## monoclinic strontium yttrium sulfide SrY<sub>5</sub>S<sub>6</sub> (No. 12)
r²SCAN results
daylight through a 10 nm film: 84 %
width of hyperbolic range: 0.00 eV
mean interband ε2 from 800 to 2500 nm: 9.2